Calculated properties

Q: What does r2SCAN meta-GGA give for Ta$_4$Ir$_4$LaSr$_7$O$_{24}$ in P1, No. 1?
A: The unit cell volume (Z = 1) is 509.2 Å³.

Task: estimate the CHGNet 0.3.0 (machine-learned potential) result for D022 Pd$_3$V.
Answer: unit cell volume 118.4 Å³ and number of atoms in the cell 8

Task: estimate the DFT (PBEsol) result for BaSmO4B in #187.
Answer: unit cell volume (Z = 1) 102.1 Å³

Q: What does DFT (PBEsol) give for Pd$_2$CoGe$_8$ in P$\bar{1}$, No. 2?
A: The unit cell volume is 191.1 Å³ and the number of formula units Z is 1.

Task: estimate the PET-OMat-S (machine-learned potential) result for Pt$_4$SiGe in Pmn2$_1$, No. 31.
Answer: unit cell volume 186.7 Å³, number of atoms in the cell 12 and volume per atom 15.56 Å³

Q: What does r2SCAN meta-GGA give for Al$_3$Zr$_5$C in P6$_3$/mcm, No. 193?
A: The unit cell volume (18 atoms) is 337.0 Å³.

Q: What does DFT (PBEsol) give for rock-salt CdS?
A: The unit cell volume is 158.2 Å³, the number of formula units Z is 4 and the volume per atom is 19.78 Å³.

Task: estimate the r2SCAN meta-GGA result for Ru$_4$Ti$_3$Mg in R$\bar{3}$m, No. 166.
Answer: unit cell volume (hexagonal axes) 345.9 Å³ and number of formula units Z 3